- Th3B2C3 (P2/m): r²SCAN stiffness matrix element C46 -0.2 GPa
- C18H20Ag2N4O6S2 (P-1): r²SCAN+rVV10 stiffness matrix element C44 8.3 GPa, stiffness matrix element C55 7.3 GPa, stiffness matrix element C66 10.0 GPa, stiffness matrix element C14 -1.4 GPa, stiffness matrix element C15 -2.3 GPa, stiffness matrix element C16 -10.5 GPa
- AgNi6Cr (P4/mmm): r²SCAN stiffness matrix element C11 253 GPa, stiffness matrix element C12 151 GPa, stiffness matrix element C13 146 GPa, stiffness matrix element C33 251 GPa, stiffness matrix element C44 111 GPa, stiffness matrix element C66 117 GPa
- Ga3LaCaS7 (P2_1): r²SCAN stiffness matrix element C46 3.2 GPa
- C4H8N2O2S (P-1): r²SCAN+rVV10 stiffness matrix element C45 -1.6 GPa, stiffness matrix element C46 -2.3 GPa, stiffness matrix element C56 -1.4 GPa
- Bi3Sn4 (R-3m): r²SCAN+rVV10 stiffness matrix element C11 81.8 GPa, stiffness matrix element C12 25.1 GPa, stiffness matrix element C13 39.3 GPa, stiffness matrix element C33 63.5 GPa, stiffness matrix element C44 39.2 GPa, stiffness matrix element C14 17.8 GPa
- Tb2BaS4 (Pnma): r²SCAN+rVV10 stiffness matrix element C44 42.5 GPa, stiffness matrix element C55 28.9 GPa, stiffness matrix element C66 36.0 GPa
- AuNi3As8 (R-3): r²SCAN stiffness matrix element C15 -3.0 GPa
- NbS2Br2 (C2/m): r²SCAN+rVV10 stiffness matrix element C11 71.3 GPa, stiffness matrix element C12 33.1 GPa, stiffness matrix element C13 4.3 GPa, stiffness matrix element C22 92.1 GPa, stiffness matrix element C23 10.6 GPa, stiffness matrix element C33 28.2 GPa
- ZnMg5Sc6 (Cmmm): r²SCAN stiffness matrix element C11 118 GPa, stiffness matrix element C12 0.8 GPa, stiffness matrix element C13 47.7 GPa, stiffness matrix element C22 115 GPa, stiffness matrix element C23 48.7 GPa, stiffness matrix element C33 66.2 GPa
- ScAgBaSe2S (Cmcm): r²SCAN stiffness matrix element C44 27.1 GPa, stiffness matrix element C55 29.2 GPa, stiffness matrix element C66 34.0 GPa
- Sc2Pd3Al9 (C2/c): r²SCAN stiffness matrix element C46 3.8 GPa
- Al4La3Si2 (C2/m): r²SCAN stiffness matrix element C44 63.4 GPa, stiffness matrix element C55 48.7 GPa, stiffness matrix element C66 63.1 GPa, stiffness matrix element C15 -20.1 GPa, stiffness matrix element C25 -2.8 GPa, stiffness matrix element C35 -15.5 GPa
- Ni7PdSi8 (P-1): r²SCAN stiffness matrix element C44 125 GPa, stiffness matrix element C55 114 GPa, stiffness matrix element C66 80.5 GPa, stiffness matrix element C14 -0.1 GPa, stiffness matrix element C15 0.0 GPa, stiffness matrix element C16 13.4 GPa
- Sn2Ba8Sb (C2/m): r²SCAN stiffness matrix element C46 -0.3 GPa
- In2AgPt2 (P4/mbm): r²SCAN stiffness matrix element C11 175 GPa, stiffness matrix element C12 123 GPa, stiffness matrix element C13 126 GPa, stiffness matrix element C33 138 GPa, stiffness matrix element C44 62.6 GPa, stiffness matrix element C66 42.0 GPa